Computed values

1. Ba₄TiBi₄ in #218: r²SCAN+rVV10 E above hull 5 meV/atom, cohesive energy of the solid 3.68 eV atom⁻¹, volumetric mass density 6.31 g/cm3, formation energy per atom including spin-orbit coupling -0.994 eV atom⁻¹
2. LaInSn2Cl8 in P-1: r²SCAN+rVV10 E above hull 98 meV/atom, cohesive energy of the solid 3.68 eV atom⁻¹, volumetric mass density 3.47 g/cm3, formation energy per atom including spin-orbit coupling -1.645 eV atom⁻¹
3. Na₂UNpO₆ in #14: r²SCAN+U E above hull 55 meV/atom, volumetric mass density 7.29 g/cm3
4. Na₂CdHfO₄ in #10: r2SCAN E above hull 52 meV/atom, cohesive energy of the solid 5.02 eV atom⁻¹, volumetric mass density 6.59 g/cm3, formation energy per atom including spin-orbit coupling -2.396 eV atom⁻¹
5. Cu(O₂)F₂ in #12: r²SCAN+rVV10 E above hull 54 meV/atom, cohesive energy of the solid 3.41 eV atom⁻¹, volumetric mass density 3.40 g/cm3
6. Na₂HgNiF₇ in #74: r²SCAN+U E above hull 0.0 meV/atom, volumetric mass density 5.06 g/cm3, formation energy per atom including spin-orbit coupling -2.264 eV atom⁻¹
7. AlCrV₂O₆ in #146: r²SCAN+U E above hull 27 meV/atom, volumetric mass density 4.78 g/cm3
8. MgInGaF₆ in #149: r2SCAN E above hull 34 meV/atom, cohesive energy of the solid 4.31 eV atom⁻¹, volumetric mass density 3.80 g/cm3
9. LiCaAlN₂ in #14: r2SCAN E above hull 0.0 meV/atom, cohesive energy of the solid 4.59 eV atom⁻¹, volumetric mass density 2.98 g/cm3
10. PbInNpCl₆ in #163: r²SCAN+rVV10 E above hull 107 meV/atom, cohesive energy of the solid 3.79 eV atom⁻¹, volumetric mass density 4.31 g/cm3, formation energy per atom including spin-orbit coupling -1.671 eV atom⁻¹
11. Ge₂TeSe in #26: r²SCAN+rVV10 E above hull 66 meV/atom, cohesive energy of the solid 3.42 eV atom⁻¹, volumetric mass density 5.76 g/cm3, formation energy per atom including spin-orbit coupling -0.085 eV atom⁻¹
12. Rb₂SrCuF₆ in #139: r2SCAN E above hull 68 meV/atom, cohesive energy of the solid 4.23 eV atom⁻¹, volumetric mass density 4.29 g/cm3
13. La2OS2 in Cmc21: r2SCAN E above hull 29 meV/atom, cohesive energy of the solid 6.29 eV atom⁻¹, volumetric mass density 5.13 g/cm3
14. Rb₃CePu₂O₉ in #8: r²SCAN+U E above hull 58 meV/atom, volumetric mass density 6.85 g/cm3
15. germanium dioxide in #9: r2SCAN E above hull 90 meV/atom, cohesive energy of the solid 4.92 eV atom⁻¹, volumetric mass density 3.59 g/cm3; vs measured: GeO2 (phase not stated): cohesive energy 340.9 kcal/mol, density 4.28 g/cm³
16. KPuSnS₃ in #11: r²SCAN+rVV10 E above hull 63 meV/atom, cohesive energy of the solid 4.31 eV atom⁻¹, volumetric mass density 4.66 g/cm3, formation energy per atom including spin-orbit coupling -1.410 eV atom⁻¹
17. Cu₃Nb₂O₈ in #2: r2SCAN E above hull 28 meV/atom, cohesive energy of the solid 5.52 eV atom⁻¹, volumetric mass density 5.59 g/cm3
18. Ag₅SbS₄Cl₂ in #38: r2SCAN E above hull 7 meV/atom, cohesive energy of the solid 2.95 eV atom⁻¹, volumetric mass density 5.16 g/cm3, formation energy per atom including spin-orbit coupling -0.335 eV atom⁻¹
19. PaP₂S₆ in #84: r²SCAN+rVV10 E above hull 0.0 meV/atom, cohesive energy of the solid 4.45 eV atom⁻¹, volumetric mass density 3.49 g/cm3, formation energy per atom including spin-orbit coupling -0.846 eV atom⁻¹
20. BaSr₂Al₂P₄ in #12: r²SCAN+rVV10 E above hull 120 meV/atom, cohesive energy of the solid 4.16 eV atom⁻¹, volumetric mass density 3.33 g/cm3
21. Li₂Be₂O₃ in #15: r2SCAN E above hull 9 meV/atom, cohesive energy of the solid 5.30 eV atom⁻¹, volumetric mass density 2.62 g/cm3
22. BaFe2(P2O7)F2 in Pmmn: r²SCAN+U E above hull 0.0 meV/atom, volumetric mass density 4.08 g/cm3
23. CaBi₂O₄ in #166: r²SCAN+rVV10 E above hull 99 meV/atom, cohesive energy of the solid 4.50 eV atom⁻¹, volumetric mass density 6.82 g/cm3, formation energy per atom including spin-orbit coupling -1.720 eV atom⁻¹
24. Rb₃Ge₂Br₇ in #14: r²SCAN+rVV10 E above hull 0.0 meV/atom, cohesive energy of the solid 3.08 eV atom⁻¹, volumetric mass density 3.95 g/cm3